- orthorhombic CdSnO3: r2SCAN volume of the conventional unit cell (20 atoms) 244.2 Å³, volume per atom 12.21 Å³
- Cs4KRb3Te4 (P-43m): MACE-MPA-0 (machine-learned potential) volume of the conventional unit cell (12 atoms) 658.9 Å³, volume per atom 54.91 Å³
- Ta12P7 (#174): r2SCAN volume of the conventional unit cell 294.1 Å³, number of atoms in the cell 19
- HfVH4 (R-3m): PBE volume of the conventional unit cell (hexagonal axes, Z = 3) 137.9 Å³, volume per atom 7.663 Å³
- half-Heusler LuPtSb (F-43m): LDA volume of the conventional unit cell 260.9 Å³, number of atoms in the cell 12, volume per atom 21.74 Å³
- Cd5Se2Te3 (I-4m2): PBEsol volume of the conventional unit cell 638.2 Å³, number of atoms in the cell 20
- Ti3Co2Cu (P4/mmm): PBEsol volume of the conventional unit cell (Z = 1) 78.17 Å³
- tetragonal CsPb2Br5: HSE06 volume of the conventional unit cell (Z = 4) 1169 Å³
- Mg2ZnO3 (#194): PBEsol volume of the conventional unit cell 133.6 Å³, number of atoms in the cell 12
- CdSnSb2 (#25): PET-OMat-S (machine-learned potential) volume of the conventional unit cell (Z = 1) 145.1 Å³
- Ba2NBr (#12): PBEsol volume of the conventional unit cell (8 atoms) 225.4 Å³
- HfTi2Ni2Pd2As4 (Pm): r2SCAN volume of the conventional unit cell (Z = 1) 176.2 Å³, volume per atom 16.02 Å³
- CaLa2FeO6 (#12): r2SCAN+U volume of the conventional unit cell 267.6 Å³, number of atoms in the cell 20
- perovskite SmRhO3: r2SCAN volume of the conventional unit cell (Z = 4) 237.2 Å³
- Ca4Mg2As2BiSb (#8): PBEsol volume of the conventional unit cell (Z = 2) 551.8 Å³
- SnTe5 (#10): r2SCAN volume of the conventional unit cell (6 atoms) 199.2 Å³
- Rh3Sn2Ge (#174): r2SCAN volume of the conventional unit cell 110.5 Å³, number of formula units Z 1
- Sn3TiS2Se3 (#156): r2SCAN+rVV10 volume of the conventional unit cell (Z = 1) 225.6 Å³
- BaHf6Ta2Sb4S24 (#162): r2SCAN volume of the conventional unit cell 1080 Å³, number of formula units Z 1
- Y3Sc2Ga3N8 (#8): r2SCAN+rVV10 volume of the conventional unit cell (32 atoms) 405.2 Å³
- ZrOF2 (#123): PBE volume of the conventional unit cell 71.00 Å³, number of formula units Z 1, volume per atom 17.75 Å³
- Ag12Zn11In12OsSe36 (#8): r2SCAN+rVV10 volume of the conventional unit cell (Z = 2) 3709 Å³
- Pr4CoIn6Ga6 (#229): PBE volume of the conventional unit cell (Z = 2) 775.9 Å³, volume per atom 22.82 Å³
- half-Heusler ZrPtSn: r2SCAN volume of the conventional unit cell (Z = 4) 259.4 Å³